First-principles data

compound, symmetry, functional, result
Sc6MoO12, R-3, r²SCAN, "unit cell volume (hexagonal axes, 57 atoms) 643.5 Å³"
AuAlGeSe4, I-4, PET-OMAD-S (machine-learned potential), unit cell volume 336.4 Å³; number of formula units Z 2